Simulation summary

At the PET-OMat-S (machine-learned potential) level, BaPdP (P6̄m2) shows a volume of the conventional unit cell of 74.66 Å³ and a number of formula units Z of 1.